First-principles data

r2SCAN meta-GGA gives a complex of substitutional Ba on the Hf site and substitutional Nb on the Hf site in m-hafnium dioxide (remark: the host may rearrange around Ba_Hf–Nb_Hf(+1); the host may rearrange around Ba_Hf(0)) a binding energy of the complex (isolated defects minus complex) for (Ba_Hf–Nb_Hf)⁺ from Ba_Hf⁰ + Nb_Hf⁺ of 0.35 eV.